Calculated properties

Formula & Space group & Functional & Volume of the unit cell [Å³] & Number of atoms in the cell \\
\hline
ZrCoAs & P63mc & r²SCAN & 93.30 & 6 \\
cubic aluminium nitride & F-43m & PBE & 85.19 & 8 \\